Calculated properties

## B1 LiF(100) on chalcopyrite CuBS2(110)
r2SCAN+rVV10 results
work of separation per unit area: 0.219 J m⁻²
shortest nearest-neighbour distance across the interface: 2.69 Å
interfacial dipole energy: 0.112 eV